La2Ag6Zn [P-3m1] by DFT-r2SCAN → Re(ε) at 633 nm -12, imaginary dielectric function ε_2(633 nm) 12
LaCu3Si2 [No. 12] by DFT-r2SCAN → Re(ε) at 633 nm 1.6, imaginary dielectric function ε_2(633 nm) 17
Ti4GeN2 [No. 63] by DFT-r2SCAN → Re(ε) at 633 nm -2.1, imaginary dielectric function ε_2(633 nm) 19
Sr6Ag2Al [Fmmm] by DFT-r2SCAN → Re(ε) at 633 nm -9.6, imaginary dielectric function ε_2(633 nm) 7.7
YNb2B6 [P6/mmm] by DFT-r2SCAN → Re(ε) at 633 nm 1.6, imaginary dielectric function ε_2(633 nm) 17
Ca3Cu4Sb4 [P-3m1] by DFT-r2SCAN → Re(ε) at 633 nm 9.0, imaginary dielectric function ε_2(633 nm) 13
IrInGa [No. 189] by DFT-r2SCAN → Re(ε) at 633 nm -4.9, imaginary dielectric function ε_2(633 nm) 20
ReOBr4 [No. 87] by r2SCAN+rVV10 → Re(ε) at 633 nm 2.7, imaginary dielectric function ε_2(633 nm) 15
CaY4Sb5 [No. 71] by r2SCAN+rVV10 → Re(ε) at 633 nm 4.1, imaginary dielectric function ε_2(633 nm) 8.2
Mg2AgAu3 [C2/m] by DFT-r2SCAN → Re(ε) at 633 nm -16, imaginary dielectric function ε_2(633 nm) 13
platinum diarsenide (PtAs2) [No. 58] by DFT-r2SCAN → Re(ε) at 633 nm 21, imaginary dielectric function ε_2(633 nm) 22
Mg2Zn17 [R-3m] by DFT-r2SCAN → Re(ε) at 633 nm -29, imaginary dielectric function ε_2(633 nm) 34
Ca3ZnGe3 [No. 12] by DFT-r2SCAN → Re(ε) at 633 nm 18, imaginary dielectric function ε_2(633 nm) 16
MgPt4 [No. 74] by DFT-r2SCAN → Re(ε) at 633 nm -15, imaginary dielectric function ε_2(633 nm) 26
NbNi6Ga [No. 187] by DFT-r2SCAN → Re(ε) at 633 nm -3.0, imaginary dielectric function ε_2(633 nm) 36
Zr2Te [No. 12] by r2SCAN+rVV10 → Re(ε) at 633 nm 2.8, imaginary dielectric function ε_2(633 nm) 15
Ca2LaAu3 [No. 123] by DFT-r2SCAN → Re(ε) at 633 nm -8.7, imaginary dielectric function ε_2(633 nm) 6.7
W2Rh3Ir3 [P-6m2] by DFT-r2SCAN → Re(ε) at 633 nm 20, imaginary dielectric function ε_2(633 nm) 36
LaMgCo2Ge2 [No. 99] by DFT-r2SCAN → Re(ε) at 633 nm 4.6, imaginary dielectric function ε_2(633 nm) 17
Sr2Pd2Zn [No. 71] by DFT-r2SCAN → Re(ε) at 633 nm -3.1, imaginary dielectric function ε_2(633 nm) 8.5
YMg5Au6 [No. 10] by DFT-r2SCAN → Re(ε) at 633 nm -23, imaginary dielectric function ε_2(633 nm) 13
Y2Ir3PdSi4 [No. 115] by DFT-r2SCAN → Re(ε) at 633 nm -6.6, imaginary dielectric function ε_2(633 nm) 14
PtGa2Al8 [No. 12] by DFT-r2SCAN → Re(ε) at 633 nm -23, imaginary dielectric function ε_2(633 nm) 42
Na15Sn4 [I-43d] by DFT-r2SCAN → Re(ε) at 633 nm 0.83, imaginary dielectric function ε_2(633 nm) 16
Na4Pb [No. 87] by DFT-r2SCAN → Re(ε) at 633 nm -2.8, imaginary dielectric function ε_2(633 nm) 11
Nd2Zn6Ge3 [P-62m] by DFT-r2SCAN → Re(ε) at 633 nm 17, imaginary dielectric function ε_2(633 nm) 40
Rh2MnAl [P4/mmm] by DFT-r2SCAN → Re(ε) at 633 nm 0.60, imaginary dielectric function ε_2(633 nm) 18
Ag8Zn [I4/mmm] by DFT-r2SCAN → Re(ε) at 633 nm -20, imaginary dielectric function ε_2(633 nm) 1.9
SrLa2Ni4Ga2 [C2/m] by DFT-r2SCAN → Re(ε) at 633 nm -1.2, imaginary dielectric function ε_2(633 nm) 18
HfZr6In5 [No. 10] by DFT-r2SCAN → Re(ε) at 633 nm 0.30, imaginary dielectric function ε_2(633 nm) 19
Ca2GaBi2 [No. 36] by r2SCAN+rVV10 → Re(ε) at 633 nm 14, imaginary dielectric function ε_2(633 nm) 19
Y2Os2Ge2B [C2/m] by DFT-r2SCAN → Re(ε) at 633 nm 9.2, imaginary dielectric function ε_2(633 nm) 12